* Na₂InAlS₄ [I4̄]: DFT (PBEsol) volume of the unit cell 386.1 Å³, number of formula units Z 2
* CaY₃O₂N₂ [I4/mmm]: r2SCAN meta-GGA unit cell volume (Z = 2) 227.2 Å³
* ZnIn₄As₄S [R3m]: DFT (PBEsol) unit cell volume (hexagonal axes, 30 atoms) 798.6 Å³
* Na2SnSe2 [Pnma]: r2SCAN meta-GGA cell volume (Z = 4) 553.8 Å³